With r²SCAN, we obtain for a (010)-oriented surface of In2RhLa (Cmcm) (outermost layer La, subsurface 2 In) a work function of 3.11 eV. With r²SCAN, we obtain for a (221)-oriented surface of cubic perovskite RuSrO3 (outermost layer RuO2, subsurface SrO) a work function of 4.81 eV. In the lab, RuSrO3 (Pnma) shows a work function of 5.3 eV.